DFT results

With r²SCAN+U, we obtain for GaNpSn$_{2}$Br$_{8}$ [#10] a Sn 5s orbital occupancy per atom of 2.0, a Sn 5s-band center vs. VBM (occupied states) of -5.61 eV, a Sn 5p orbital occupancy per atom of 1.4, a Br 4p orbital occupancy per atom of 5.3 and a Br 4p-band center vs. VBM (occupied states) of -2.76 eV.